Simulation summary

BaAsPN4 (Cc) / PET-MAD-S 1.6 (machine-learned potential) / cell volume V (Z = 4) 402.8 Å³
MgPSe3 (#148) / r2SCAN+rVV10 / cell volume V (hexagonal axes, Z = 6) 716.4 Å³
La3SeO3 (#148) / HSE06 / cell volume V (hexagonal axes) 911.9 Å³ / number of atoms in the cell 42
Cu3Bi2 (#164) / PET-OMAD-S (machine-learned potential) / cell volume V (5 atoms) 100.4 Å³ / volume per atom 20.07 Å³